{"compound": "trigonal Hf3 V8 Zr1", "space_group": "No. 156", "method": "r2SCAN meta-GGA", "Hf 5d contribution to N(EF) in states per eV per Hf atom": 1.28, "Zr 4d contribution to N(EF) in states per eV per Zr atom": 1.09, "V 3d contribution to N(EF) in states per eV per V atom": 1.02}
{"compound": "orthorhombic Cu1 La2 Zn3", "space_group": "No. 69", "method": "r2SCAN meta-GGA", "La 5d contribution to N(EF) in states per eV per La atom": 1.20, "La 4f contribution to N(EF) in states per eV per La atom": 0.14, "Cu 3d contribution to N(EF) in states per eV per Cu atom": 0.078, "Zn 3d contribution to N(EF) in states per eV per Zn atom": 0.010}
{"compound": "triclinic Ag2 Cs1 P2 Se6", "space_group": "No. 2", "method": "r2SCAN+rVV10", "Ag 4d contribution to N(EF) in states per eV per Ag atom": 0.43, "P 3p contribution to N(EF) in states per eV per P atom": 0.045, "Se 4p contribution to N(EF) in states per eV per Se atom": 0.74}
{"compound": "monoclinic Cu2 Mn1 S3", "space_group": "No. 12", "method": "r2SCAN meta-GGA", "Cu 3d contribution to N(EF) in states per eV per Cu atom": 0.35, "Mn 3d contribution to N(EF) in states per eV per Mn atom": 0.25, "S 3p contribution to N(EF) in states per eV per S atom": 0.47}
{"compound": "monoclinic Au1 Nb2 Ta8", "space_group": "No. 12", "method": "r2SCAN meta-GGA", "Ta 5d contribution to N(EF) in states per eV per Ta atom": 0.77, "Nb 4d contribution to N(EF) in states per eV per Nb atom": 0.68, "Au 5d contribution to N(EF) in states per eV per Au atom": 0.11}
{"compound": "YPd3", "space_group": "I4/mmm", "method": "r2SCAN meta-GGA", "Y 4d contribution to N(EF) in states per eV per Y atom": 0.58, "Pd 4d contribution to N(EF) in states per eV per Pd atom": 0.18}
{"compound": "orthorhombic Cu1 Pd2 Pt7 Sb2", "space_group": "No. 65", "method": "r2SCAN meta-GGA", "Pd 4d contribution to N(EF) in states per eV per Pd atom": 0.33, "Pt 5d contribution to N(EF) in states per eV per Pt atom": 0.79, "Cu 3d contribution to N(EF) in states per eV per Cu atom": 0.21, "Sb 5s contribution to N(EF) in states per eV per Sb atom": 0.081, "Sb 5p contribution to N(EF) in states per eV per Sb atom": 0.29}
{"compound": "monoclinic Au1 Cu1 La2 Rh1", "space_group": "No. 11", "method": "r2SCAN meta-GGA", "La 5d contribution to N(EF) in states per eV per La atom": 0.92, "La 4f contribution to N(EF) in states per eV per La atom": 0.087, "Rh 4d contribution to N(EF) in states per eV per Rh atom": 0.31, "Cu 3d contribution to N(EF) in states per eV per Cu atom": 0.11, "Au 5d contribution to N(EF) in states per eV per Au atom": 0.064}
{"compound": "orthorhombic Cu3 Rh2 Sr1", "space_group": "No. 63", "method": "r2SCAN meta-GGA", "Sr 4d contribution to N(EF) in states per eV per Sr atom": 0.23, "Rh 4d contribution to N(EF) in states per eV per Rh atom": 0.83, "Cu 3d contribution to N(EF) in states per eV per Cu atom": 0.15}
{"compound": "CaAu4ZnGa2", "space_group": "R-3m", "method": "r2SCAN meta-GGA", "Ca 3d contribution to N(EF) in states per eV per Ca atom": 0.29, "Au 5d contribution to N(EF) in states per eV per Au atom": 0.077, "Zn 3d contribution to N(EF) in states per eV per Zn atom": 0.005, "Ga 4s contribution to N(EF) in states per eV per Ga atom": 0.099, "Ga 4p contribution to N(EF) in states per eV per Ga atom": 0.42}
{"compound": "cubic Cu1 Ir1 Mg2", "space_group": "No. 225", "method": "r2SCAN meta-GGA", "Ir 5d contribution to N(EF) in states per eV per Ir atom": 0.43, "Cu 3d contribution to N(EF) in states per eV per Cu atom": 0.11}
{"compound": "monoclinic As3 La8 Sb3", "space_group": "No. 5", "method": "r2SCAN+rVV10", "La 5d contribution to N(EF) in states per eV per La atom": 1.35, "La 4f contribution to N(EF) in states per eV per La atom": 0.13, "Sb 5s contribution to N(EF) in states per eV per Sb atom": 0.009, "Sb 5p contribution to N(EF) in states per eV per Sb atom": 0.14, "As 4s contribution to N(EF) in states per eV per As atom": 0.009, "As 4p contribution to N(EF) in states per eV per As atom": 0.13}
{"compound": "cubic Laves phase NdPt2", "method": "r2SCAN meta-GGA", "Nd 5d contribution to N(EF) in states per eV per Nd atom": 0.31, "Pt 5d contribution to N(EF) in states per eV per Pt atom": 0.15}
{"compound": "hexagonal Bi2 Ga1 La1", "space_group": "No. 191", "method": "r2SCAN+rVV10", "La 5d contribution to N(EF) in states per eV per La atom": 0.12, "La 4f contribution to N(EF) in states per eV per La atom": 0.053, "Ga 4s contribution to N(EF) in states per eV per Ga atom": 0.046, "Ga 4p contribution to N(EF) in states per eV per Ga atom": 0.22, "Bi 6s contribution to N(EF) in states per eV per Bi atom": 0.020, "Bi 6p contribution to N(EF) in states per eV per Bi atom": 0.28}
{"compound": "cubic Cu1 Pt1 Ta1 Zn1", "space_group": "No. 216", "method": "r2SCAN meta-GGA", "Ta 5d contribution to N(EF) in states per eV per Ta atom": 0.65, "Pt 5d contribution to N(EF) in states per eV per Pt atom": 0.12, "Cu 3d contribution to N(EF) in states per eV per Cu atom": 0.15, "Zn 3d contribution to N(EF) in states per eV per Zn atom": 0.005}
{"compound": "orthorhombic Co1 Fe4 Ir5", "space_group": "No. 47", "method": "r2SCAN meta-GGA", "Fe 3d contribution to N(EF) in states per eV per Fe atom": 0.27, "Co 3d contribution to N(EF) in states per eV per Co atom": 0.54, "Ir 5d contribution to N(EF) in states per eV per Ir atom": 0.50}